DFT results

PET-OMat-S (machine-learned potential) gives GaInLi3 (R3m) a unit cell volume (hexagonal axes) of 257.4 Å³ and a number of atoms in the cell of 15. r2SCAN gives lithium metatantalate (P4mm) a unit-cell volume of 61.70 Å³, a number of atoms in the cell of 5 and a volume per atom of 12.34 Å³. PBE+D3 gives BInNP (P3m1) a unit cell volume of 55.92 Å³ and a number of formula units Z of 1. LDA gives N2TiZr (R-3m) a unit cell volume (hexagonal axes) of 125.1 Å³ and a number of formula units Z of 3. r2SCAN+rVV10 predicts that BrClCu2 (P-4m2) has a volume of the conventional unit cell of 81.80 Å³ and a number of formula units Z of 1. WC predicts that SeTeZn2 (P3m1) has a cell volume of 100.3 Å³ and a number of formula units Z of 1. r2SCAN gives IrRh2Zn8 (Immm) a volume of the unit cell (Z = 2) of 308.0 Å³. r2SCAN+rVV10 gives FeGaO4Tl2 (I-4) a volume of the conventional unit cell (16 atoms) of 256.2 Å³. r2SCAN gives AuCuSn (R-3m) a unit cell volume (hexagonal axes, 18 atoms) of 343.9 Å³. PBEsol gives SSc4Zr (C2/c) a unit-cell volume of 528.4 Å³ and a number of formula units Z of 4. r2SCAN gives LiSc2O3 (Cmmm) a cell volume of 244.1 Å³ and a number of formula units Z of 4. MS2 gives beta-tripotassium hexafluoroaluminate (I4/m) a unit cell volume (100 atoms) of 1521 Å³ and a volume per atom of 15.21 Å³. vdW-DF-C09 gives SrPtZnAl2 (I4mm) a unit-cell volume (10 atoms) of 200.9 Å³. r2SCAN predicts that BaNbS3 (P63/mmc) has a unit cell volume (10 atoms) of 237.2 Å³. PBEsol gives MgGeP2 (I-42d) a unit cell volume (Z = 4) of 350.6 Å³. r2SCAN+D3(BJ)-ATM predicts that Be3CdZn2Se6 (P3m1) has a unit-cell volume (12 atoms) of 246.8 Å³ and a volume per atom of 20.57 Å³.